| compound | space group | theory | remark | result |
|---|---|---|---|---|
| chalcopyrite CdSnP2 | I-42d | PET-OMAD-S (machine-learned potential) | - | conventional cell volume (16 atoms) 400.8 Å³; volume per atom 25.05 Å³ |
| CsNaSnF6 | #156 | DFT-LDA | - | conventional cell volume 144.4 Å³; number of atoms in the cell 9 |
| V2Ag3Au5 | #38 | DFT (PBEsol) | doubtful | conventional cell volume 323.3 Å³; number of atoms in the cell 20 |
| Os4Be2Si3 | #139 | DFT (r2SCAN) | - | conventional cell volume (18 atoms) 213.5 Å³; volume per atom 11.86 Å³ |
| Cr2SbTe | #187 | PET-OMat-S (machine-learned potential) | - | conventional cell volume (Z = 1) 87.27 Å³ |
| LiZr2O2N | #164 | DFT (r2SCAN) | - | conventional cell volume 67.44 Å³; number of formula units Z 1 |
| CrCdGaF6 | #149 | SevenNet-l3i5 (machine-learned potential) | - | conventional cell volume 146.1 Å³; number of atoms in the cell 9 |
| AlSbSiS | #156 | PET-MAD-S 1.6+D3(BJ) (machine-learned potential) | - | conventional cell volume 99.89 Å³; number of formula units Z 1 |
| La10PN | #10 | PET-OMAD-S (machine-learned potential) | - | conventional cell volume 381.7 Å³; number of formula units Z 1; volume per atom 31.80 Å³ |
| NbMoCr2C2 | #99 | DFT (PBEsol) | - | conventional cell volume 66.11 Å³; number of formula units Z 1 |
| BeGa2Te4 | #82 | PET-OMat-S+D3(BJ) (machine-learned potential) | - | conventional cell volume (14 atoms) 390.1 Å³; volume per atom 27.87 Å³ |
| CoAgNi6 | #10 | DFT (PBEsol) | - | conventional cell volume 89.74 Å³; number of formula units Z 1 |
| Al4P3As | P-4m2 | DFT (PBE) | - | conventional cell volume (8 atoms) 172.0 Å³; volume per atom 21.50 Å³ |
| Co2AlPb2 | #164 | DFT (PBEsol) | - | conventional cell volume (Z = 1) 94.59 Å³ |
| SrLaAuSeS2 | #63 | r²SCAN+rVV10 | - | conventional cell volume 612.7 Å³; number of atoms in the cell 24 |
| Cs2BaGe2Te4 | #12 | DFT (r2SCAN) | - | conventional cell volume (Z = 2) 729.7 Å³; volume per atom 40.54 Å³ |
| In2GaP3 | P3m1 | DFT (r2SCAN) | - | conventional cell volume 143.3 Å³; number of formula units Z 1 |
| Zn2OTe | #115 | r²SCAN+rVV10 | - | conventional cell volume 73.92 Å³; number of formula units Z 1; volume per atom 18.48 Å³ |
| Nb3VC2N2 | R3m | PET-OMAD-S (machine-learned potential) | - | conventional cell volume (hexagonal axes) 246.8 Å³; number of formula units Z 3 |
| KAgC2 | #123 | DFT-LDA | - | conventional cell volume (4 atoms) 87.64 Å³ |
| Sr2Mg6Al3 | P-62m | DFT (r2SCAN) | - | conventional cell volume (11 atoms) 298.0 Å³ |
| GeSi4C4Sn | I-4 | DFT (r2SCAN) | - | conventional cell volume (20 atoms) 262.5 Å³ |
| YBiO2S | #156 | DFT-LDA | - | conventional cell volume (Z = 1) 83.01 Å³; volume per atom 16.60 Å³ |
| Ni2AgAl3 | #65 | MACE-MPA-0 (machine-learned potential) | - | conventional cell volume (12 atoms) 161.7 Å³ |